La₂NbIr₄Ge₃ (space group P4̄m2) | r²SCAN | distance to the convex hull 15 meV atom⁻¹ | atomization energy per atom 6.29 eV per atom | DOS(E_F) 0.73 per eV per atom | bare Sommerfeld coefficient 17.2 mJ/(mol K²) | D_calc 11.83 g cm⁻³ | formation energy per atom including spin-orbit coupling -0.839 eV per atom
Ti₂Au₈Al (space group Immm) | r²SCAN | distance to the convex hull 75 meV atom⁻¹ | atomization energy per atom 3.96 eV per atom | DOS(E_F) 0.48 per eV per atom | bare Sommerfeld coefficient 12.5 mJ/(mol K²) | D_calc 14.89 g cm⁻³ | formation energy per atom including spin-orbit coupling -0.323 eV per atom